DFT results

[BEEF-vdW] hexagonal ReHfSi in No. 189: volume of the conventional unit cell = 142.7 Å³, number of atoms in the cell = 9
[r2SCAN] trigonal Al₂CrNb₃Si₂ in No. 156: unit cell volume = 134.3 Å³, number of formula units Z = 1
[PBE] GaScN2 in C2/m: cell volume = 172.0 Å³, number of atoms in the cell = 16
[PBE] rhombohedral NbVCB in No. 160: volume of the conventional unit cell (hexagonal axes, Z = 3) = 127.1 Å³, volume per atom = 10.60 Å³
[r2SCAN] orthorhombic lanthanum orthoborate: volume of the unit cell (Z = 4) = 248.0 Å³, volume per atom = 12.40 Å³
[PBEsol] orthorhombic ZnBeSeTe in No. 25: cell volume (4 atoms) = 88.78 Å³
[r2SCAN] rhombohedral MoNbZr₇ in No. 146: volume of the conventional unit cell (hexagonal axes) = 587.5 Å³, number of formula units Z = 3
[r2SCAN] rhombohedral InLaSe₂ in No. 160: cell volume (hexagonal axes, Z = 3) = 388.0 Å³, volume per atom = 32.33 Å³
[PBE] Li2MnF6 in P42/mnm: unit cell volume (Z = 2) = 193.7 Å³
[r2SCAN] delafossite copper(I) gallium oxide: unit-cell volume (hexagonal axes) = 130.7 Å³, number of formula units Z = 3
[r2SCAN] orthorhombic Pd₂CuTe₂ in No. 72: unit cell volume (20 atoms) = 391.6 Å³, volume per atom = 19.58 Å³
[PET-OMat-S (machine-learned potential)] NiCuAl in F-43m: unit-cell volume = 171.0 Å³, number of formula units Z = 4, volume per atom = 14.25 Å³
[PET-OMat-S (machine-learned potential)] tetragonal Fe₄TiS₄ in No. 87: cell volume (18 atoms) = 269.0 Å³
[PBEsol] rhombohedral Ga₂Ag₂Mg₂Ba in No. 166: cell volume (hexagonal axes, Z = 3) = 474.0 Å³
[PBEsol] orthorhombic Bi₂TiBa in No. 63: unit-cell volume = 514.7 Å³, number of formula units Z = 4, volume per atom = 32.17 Å³
[PBEsol] triclinic CuSiF₆ (copper silicofluoride) in No. 2: unit cell volume (8 atoms) = 89.30 Å³, volume per atom = 11.16 Å³